Computed values

Task: estimate the r2SCAN result for monoclinic CsRb3K2F6 (C2/m, #12).
Answer: effective hole mass m_h parallel to [10−1] 1.6 m0 and effective hole mass m_h parallel to [101] 47 m0

Q: What does r2SCAN give for rhombohedral MgSnSe2 (R-3m, #166)?
A: The valence-band hole effective mass within the ab plane is 0.54 m0 and the effective hole mass along the crystallographic c axis is 0.16 m0.

Q: What does r2SCAN+rVV10 give for hexagonal K3Se2S (P-62m, #189)?
A: The valence-band hole effective mass within the ab plane is 3.5 m0 and the effective hole mass along the crystallographic c axis is 0.95 m0.

Task: estimate the r2SCAN+U result for tetragonal CoPaO4 (P4/nbm, #125).
Answer: valence-band hole effective mass within the ab plane 3.2 m0 and effective hole mass along the crystallographic c axis 3.4 m0